Computed values

| Formula | Symmetry | Theory | Result |
|---|---|---|---|
| Ru4Rh4Pt | I4/mmm | DFT (r2SCAN) | Bader volume averaged over Ru sites 13.2 Å³; Bader volume averaged over Rh sites 13.8 Å³; Bader volume averaged over Pt sites 16.2 Å³ |
| FePtAl | Cmcm | DFT (r2SCAN) | Bader volume averaged over Fe sites 12.3 Å³; Bader volume averaged over Pt sites 23.0 Å³; Bader volume averaged over Al sites 5.7 Å³ |
| LaAcNi2Sb2 | P-3m1 | DFT (r2SCAN) | Bader volume averaged over La sites 22.8 Å³; Bader volume averaged over Ac sites 26.2 Å³; Bader volume averaged over Ni sites 18.9 Å³; Bader volume averaged over Sb sites 30.8 Å³ |
| Ag2SiTe3 | P21/c | r2SCAN+rVV10 | Bader volume averaged over Ag sites 22.2 Å³; Bader volume averaged over Si sites 16.5 Å³; Bader volume averaged over Te sites 37.1 Å³ |
| HfZr₂Fe₄As₄ | Pm | DFT (r2SCAN) | Bader volume averaged over Hf sites 14.1 Å³; Bader volume averaged over Zr sites 14.2 Å³; Bader volume averaged over Fe sites 13.3 Å³; Bader volume averaged over As sites 22.2 Å³ |
| Sr₂LaPuO₆ | P2₁/c | r2SCAN+U | Bader volume averaged over Sr sites 17.3 Å³; Bader volume averaged over La sites 18.5 Å³; Bader volume averaged over Pu sites 14.7 Å³; Bader volume averaged over O sites 15.7 Å³ |
| C₁₆H₁₀CuN₁₂ | P-1 | r2SCAN+rVV10 | Bader volume averaged over Cu sites 10.4 Å³; Bader volume averaged over C sites 9.1 Å³; Bader volume averaged over N sites 16.2 Å³; Bader volume averaged over H sites 5.3 Å³ |
| Ca₂MgZn₆ | P-3m1 | DFT (r2SCAN) | Bader volume averaged over Ca sites 14.8 Å³; Bader volume averaged over Mg sites 9.1 Å³; Bader volume averaged over Zn sites 22.9 Å³ |
| HfZrCSb | P-6m2 | DFT (r2SCAN) | Bader volume averaged over Hf sites 13.4 Å³; Bader volume averaged over Zr sites 13.9 Å³; Bader volume averaged over C sites 15.2 Å³; Bader volume averaged over Sb sites 28.3 Å³ |
| Ag₃Cu₄F₁₂ | C2/m | r2SCAN+U | Bader volume averaged over Ag sites 16.9 Å³; Bader volume averaged over Cu sites 9.0 Å³; Bader volume averaged over F sites 12.8 Å³ |
| Y₇AuSe₅ | Cmcm | r2SCAN+rVV10 | Bader volume averaged over Y sites 17.7 Å³; Bader volume averaged over Au sites 42.6 Å³; Bader volume averaged over Se sites 31.1 Å³ |
| Mn₂NbAl | Fm-3m | DFT (r2SCAN) | Bader volume averaged over Mn sites 15.1 Å³; Bader volume averaged over Nb sites 16.8 Å³; Bader volume averaged over Al sites 13.1 Å³ |
| Ca₃Au₄ | R-3 | DFT (r2SCAN) | Bader volume averaged over Ca sites 13.6 Å³; Bader volume averaged over Au sites 30.4 Å³ |
| Zr₂AgGa | Fm-3m | DFT (r2SCAN) | Bader volume averaged over Zr sites 16.7 Å³; Bader volume averaged over Ag sites 22.0 Å³; Bader volume averaged over Ga sites 22.4 Å³ |
| MoNi₄Cu₂ | Cmmm | DFT (r2SCAN) | Bader volume averaged over Mo sites 13.0 Å³; Bader volume averaged over Ni sites 11.3 Å³; Bader volume averaged over Cu sites 11.2 Å³ |
| Cu2ZnSnSe2S2 | Fmm2 | DFT (r2SCAN) | Bader volume averaged over Cu sites 14.6 Å³; Bader volume averaged over Zn sites 14.0 Å³; Bader volume averaged over Sn sites 20.2 Å³; Bader volume averaged over Se sites 28.7 Å³; Bader volume averaged over S sites 25.2 Å³ |